DFT results

DFT (r2SCAN) gives NiIr3La2As4 in P-4m2, tetragonal a volume of the unit cell (Z = 1) of 185.4 Å³.